Simulation summary

Calculations on Mg4Te2SSe [Pmm2] with r²SCAN yield a unit cell volume of 230.3 Å³ and a number of formula units Z of 1.
With MACE-MPA-0 (machine-learned potential), we obtain for MnAlTe [F-43m] (remark: not the ground state) a unit cell volume (Z = 4) of 270.8 Å³ and a volume per atom of 22.57 Å³.
With SevenNet-l3i5 (machine-learned potential), we obtain for CaPbSn2O6 [P4mm] a unit cell volume (10 atoms) of 140.4 Å³ and a volume per atom of 14.04 Å³.
With r²SCAN, we obtain for AlGaPdGd6 [Immm] a unit cell volume (36 atoms) of 980.6 Å³.
Calculations on BiSn2Ga2 [P4/mbm] with r2SCAN+rVV10 yield a unit cell volume of 245.7 Å³ and a number of formula units Z of 2.
Calculations on CsRbV2Cl8 [R-3] with r2SCAN+U+rVV10 yield a unit cell volume (hexagonal axes) of 1134 Å³ and a number of atoms in the cell of 36.
Calculations on Be2BaN2 [I4/mcm] with r²SCAN yield a unit cell volume (Z = 4) of 268.8 Å³ and a volume per atom of 13.44 Å³.
With r2SCAN+U, we obtain for Ca8Mo7O32As [P-4] a unit cell volume (Z = 1) of 618.2 Å³ and a volume per atom of 12.88 Å³.
Calculations on NaAsO3NH3 [P6_3] with r²SCAN yield a unit cell volume of 185.4 Å³ and a number of atoms in the cell of 18.
With vdW-DF2, we obtain for ζ-Fe2N-type V2C a unit cell volume of 137.6 Å³, a number of atoms in the cell of 12 and a volume per atom of 11.47 Å³.
With GGA-PBE, we obtain for Li3NaH4 [Pmmm] a unit cell volume of 77.01 Å³ and a number of formula units Z of 1.
Calculations on TiRhInO5 [P-1] with r²SCAN yield a unit cell volume of 184.3 Å³, a number of atoms in the cell of 16 and a volume per atom of 11.52 Å³.
Calculations on Al8Ni2PtAg3Ir2 [Amm2] with PET-OMat-S (machine-learned potential) yield a unit cell volume (Z = 2) of 460.4 Å³.
Calculations on GaCuCd4O6 [P2/m] with GGA-PBEsol yield a unit cell volume of 145.1 Å³ and a number of atoms in the cell of 12.
Calculations on Cd2Zn2S3Se [Pmm2] with MACE-MPA-0 (machine-learned potential) yield a unit cell volume of 191.4 Å³, a number of formula units Z of 1 and a volume per atom of 23.92 Å³.
With r2SCAN+rVV10, we obtain for AgCeSrSe3 [Cmcm] a unit cell volume of 642.7 Å³ and a number of formula units Z of 4.
With HSE, we obtain for CaBa3O4 [Pm-3m] a unit cell volume (8 atoms) of 157.0 Å³.
Calculations on AuAgLi2S2 [C2/m] with r²SCAN yield a unit cell volume (Z = 2) of 228.7 Å³.
With GGA-PBEsol, we obtain for Co4GeSn [P-6m2] a unit cell volume of 73.58 Å³, a number of formula units Z of 1 and a volume per atom of 12.26 Å³.
With GGA-PBEsol, we obtain for SrAl2C2 [P-3m1] a unit cell volume of 69.61 Å³ and a number of formula units Z of 1.
Calculations on ZnMg3Se4 [P4/mmm] with LDA yield a unit cell volume of 153.7 Å³ and a number of formula units Z of 1.
Calculations on Re3NbS4Se4 [P3m1] with PBE+D3(BJ) yield a unit cell volume of 217.7 Å³ and a number of atoms in the cell of 12.
With GGA-PBEsol, we obtain for Hf2Ti2CrN5 [I4mm] a unit cell volume of 202.7 Å³ and a number of atoms in the cell of 20.
Calculations on SrPd2Zn [R-3m] with HSE yield a unit cell volume (hexagonal axes) of 264.5 Å³ and a number of formula units Z of 3.